formula & space group & system & theory & lowest zone-center optical phonon frequency (negative if imaginary) [1/cm] \\
\hline
trigonal LiSrZnF6 & P312 & biaxially strained by +1.5% in the (0001) plane, cell otherwise fixed & MACE-MPA-0 (machine-learned potential) & 84.68 \\
triclinic Mg2Zn3CdS2Se4 & P1 & biaxial ε∥ = -1.5%, (100) plane & DFT-HSE06 & 52.57 \\
cubic VNb & Fd-3m & - & BEEF-vdW & 180.7 \\
orthorhombic KInSe & Cmcm & - & DFT-HSE06 & 53.97 \\